DFT results

## ScZrZn2 in P4/mmm, (110) surface, 4.6 Å film
BLYP results
calculated bandgap: 0.00 eV